Calculated properties

compound	symmetry	method	result
GaAl₄P₅	I-4, no. 82	PET-MAD-S 1.6 (machine-learned potential)	unit cell volume 409.4 Å³; number of formula units Z 2
SnAuPdZr	F-43m, no. 216	vdW-DF3-opt1	conventional cell volume (16 atoms) 298.3 Å³; volume per atom 18.64 Å³
C₄H₆O₆	P-1, no. 2	r2SCAN+rVV10	volume of the unit cell (32 atoms) 256.6 Å³
HgCu₂SiSe₂Te₂	Ama2, no. 40	PET-MAD-S 1.6 (machine-learned potential)	cell volume 811.5 Å³; number of atoms in the cell 32